DFT results

Gd1 Hg1 K1 Te3 (space group Cmcm, No. 63)
functional: r²SCAN+rVV10
sizes of spin moments (with spin-orbit coupling, Gd): 6.99 μB

Al1 In1 S3 (space group C2/m, No. 12)
functional: HSE06+D3(BJ)
lowest optical phonon at the zone centre (negative if imaginary): 52.41 cm⁻¹

amorphous As8Se92
functional: r²SCAN+rVV10
remark: a learned potential made the glass
harmonic heat capacity (100 K): 0.230 J/(g K)
harmonic heat capacity (150 K): 0.268 J/(g K)
harmonic heat capacity (200 K): 0.287 J/(g K)
harmonic heat capacity (250 K): 0.297 J/(g K)
harmonic heat capacity (300 K): 0.303 J/(g K)
harmonic heat capacity (400 K): 0.309 J/(g K)

Cl6 Li2 Ti1 (space group R-3, No. 148)
functional: r²SCAN+rVV10 shifted to the HSE06 gap
refractive index at 589 nm (across c): 2.09
refractive index at 589 nm (along c): 2.07

La1 Sn1 Te1 (space group I4/mmm, No. 139)
functional: r²SCAN+rVV10
formation energy: -1.26 eV per atom

amorphous MgAl2O4, interstitial F, mean over sites, Fermi level at the valence band's top, against F2 molecules
functional: HSE06
remark: this method failed its lab check; a learned potential made the glass
formation energy (charge 0): -0.95 eV
formation energy (charge -1): -0.09 eV

Br1 Se1 Ti1 (space group P2_1/m, No. 11)
functional: r²SCAN+rVV10
barrier to sliding: 5.43 meV/Å²
barrier to sliding, at the harder gap if there are two: 5.43 meV/Å²

C26H38CuN4O8 (space group P1, No. 1)
functional: r²SCAN+rVV10
electron density of states mass: 12 m_e
effective density of conduction states at 300 K: 1e+21 per cm³
distance to the next conduction band of its spin: 1.79 eV
distance to the conduction bottom of the other spin: 1.79 eV
hole density of states mass: 8.8 m_e
effective density of valence states at 300 K: 6.6e+20 per cm³